SrEu2(PO4)2 (R-3m)
functional: r²SCAN
electron effective mass in the ab plane: 1.9 m₀
electron mass parallel to the c-axis: 1.2 m₀

BiSnTaO6 (P-31c)
functional: r²SCAN
electron effective mass in the ab plane: 0.39 m₀
electron mass parallel to the c-axis: 0.93 m₀

Ba2LaTaO6 (R-3)
functional: r²SCAN
electron effective mass in the ab plane: 0.95 m₀
electron mass parallel to the c-axis: 0.93 m₀

Y2CF2 (P-3m1)
functional: r²SCAN
electron effective mass in the ab plane: 0.50 m₀
electron mass parallel to the c-axis: 0.94 m₀

C2H4LiN5O6 (C2/c)
functional: r2SCAN+rVV10
CB effective mass me* at 2° from the a* direction: 1.9 m₀
electron m* at 2° relative to the c axis: 16 m₀
electron effective mass along b: 17 m₀

BaCd(SeO4)2 (R-3)
functional: r²SCAN
electron effective mass in the ab plane: 0.46 m₀
electron mass parallel to the c-axis: 0.55 m₀

Na2ScTiS4 (sodium scandium titanium sulfide) (P2/m)
functional: r²SCAN
effective mass mn* for electrons 19° away from the a axis: 0.69 m₀
conduction-band effective mass at 19° from the normal to the (001) plane: 1.4 m₀
electron effective mass along b: 1.9 m₀

Ba2Zn2ClF7 (P21/m)
functional: r²SCAN
electron m* at 2° relative to the c axis: 0.46 m₀
electron effective mass along b: 0.55 m₀
CB effective mass me* at 2° from the a* direction: 0.71 m₀

Ga2HfCl6 (gallium hafnium chloride) (P-31m)
functional: r2SCAN+rVV10
electron effective mass in the ab plane: 4.6 m₀
electron mass parallel to the c-axis: 9.3 m₀

BaHfOS2 (P4/mmm)
functional: r²SCAN
electron effective mass in the ab plane: 0.22 m₀
electron mass parallel to the c-axis: 2.4 m₀

Tl3MoCl7 (thallium molybdenum chloride) (Cm)
functional: r2SCAN+U+rVV10
electron effective mass along b: 0.59 m₀

Li2HfTeO6 (R3)
functional: r²SCAN
electron effective mass in the ab plane: 0.85 m₀
electron mass parallel to the c-axis: 0.71 m₀

Ca10V6O25 (calcium vanadium oxide) (P-3)
functional: r²SCAN
electron effective mass in the ab plane: 6.6 m₀
electron mass parallel to the c-axis: 14 m₀

TlCuInF6 (thallium copper indium fluoride) (Imma)
functional: r²SCAN
electron mass parallel to the c-axis: 2.8 m₀
electron effective mass along [100]: 3.1 m₀
electron effective mass along b: 4.0 m₀

CaCuNpSe3 (calcium copper neptunium selenide) (Cmcm)
functional: r²SCAN
electron effective mass along [100]: 0.34 m₀
electron mass parallel to the c-axis: 1.1 m₀
electron effective mass along b: 1.4 m₀

C24H22Cl6N6O4Zn (C2)
functional: r2SCAN+rVV10
electron effective mass along b: 7.3 m₀

Sr2IO5 (C2)
functional: r²SCAN
electron effective mass along b: 1.9 m₀
effective mass of electrons at an angle of 10° to [10−1]: 2.3 m₀
effective mass of electrons at an angle of 19° to [101]: 6.2 m₀

BaSrZnO3 (barium strontium zinc oxide) (Cmcm)
functional: r²SCAN
electron effective mass along [100]: 0.37 m₀
electron mass parallel to the c-axis: 0.39 m₀
electron effective mass along b: 0.55 m₀

C16H14F6N4O6S2Te2 (P-1)
functional: r2SCAN+rVV10
electron effective mass along b: 1.2 m₀

CsMgPuSe3 (cesium magnesium plutonium selenide) (Cmcm)
functional: r2SCAN+rVV10
electron mass parallel to the c-axis: 5.4 m₀

DyErAg2Te4 (Cmm2)
functional: r2SCAN+rVV10
electron mass parallel to the c-axis: 0.32 m₀
electron effective mass along b: 0.62 m₀
electron effective mass along [100]: 1.2 m₀

Ba2OIF (Cmme)
functional: r2SCAN+rVV10
electron effective mass along [100]: 0.44 m₀
electron mass parallel to the c-axis: 0.47 m₀
electron effective mass along b: 1.7 m₀

Na3UCl7 (sodium uranium chloride) (P1)
functional: r2SCAN+U
effective mass of electrons at an angle of 11° to [011]: 24 m₀
CB effective mass me* at 17° from the a* direction: 39 m₀

C5H8N4OS (P21/c)
functional: r2SCAN+rVV10
effective mass mn* for electrons 11° away from the a axis: 4.3 m₀
electron effective mass along b: 7.0 m₀
conduction-band effective mass at 11° from the normal to the (001) plane: 11 m₀